Calculated properties

Q: What does SevenNet-0 (machine-learned potential) give for RuPdP (F-43m)?
A: The volume of the unit cell is 178.2 Å³ and the number of formula units Z is 4.

Task: estimate the DFT-r2SCAN result for CrRh2Zn (Fm-3m).
Answer: volume of the unit cell (16 atoms) 214.2 Å³

Q: What does SCAN give for P4Rh4SSe3 (R3)?
A: The volume of the unit cell (hexagonal axes, 36 atoms) is 574.3 Å³.

Task: estimate the DFT-PBEsol result for NiY2Zn (P21/m).
Answer: volume of the unit cell 166.2 Å³ and number of formula units Z 2

Q: What does DFT-r2SCAN give for Mg3ZnS4 (P-43m)?
A: The volume of the unit cell is 175.1 Å³, the number of atoms in the cell is 8 and the volume per atom is 21.89 Å³.

Task: estimate the SevenNet-0 (machine-learned potential) result for Li2ZnGe (Cmcm).
Answer: volume of the unit cell 272.2 Å³ and number of formula units Z 4

Q: What does DFT-PBE give for Al3C3Hf2N (P63/mmc)?
A: The volume of the unit cell is 209.5 Å³ and the number of formula units Z is 2.

Task: estimate the r2SCAN+rVV10 result for Ge31TcTe32 (R3m).
Answer: volume of the unit cell (hexagonal axes) 5176 Å³, number of atoms in the cell 192 and volume per atom 26.96 Å³

Task: estimate the r2SCAN+U result for CaMn7O12 (Im-3).
Answer: volume of the unit cell (40 atoms) 403.2 Å³ and volume per atom 10.08 Å³

Task: estimate the PBEsol+D3(BJ) result for AgAl2CuTe4 (I-42m).
Answer: volume of the unit cell 437.0 Å³, number of atoms in the cell 16 and volume per atom 27.31 Å³

Task: estimate the r2SCAN+D3(BJ) result for Zn3Cu2O4Cl2 (I4/mmm).
Answer: volume of the unit cell 261.1 Å³, number of atoms in the cell 22 and volume per atom 11.87 Å³

Task: estimate the DFT-r2SCAN result for Ge2O6Pb (P42/mnm).
Answer: volume of the unit cell 193.5 Å³, number of formula units Z 2 and volume per atom 10.75 Å³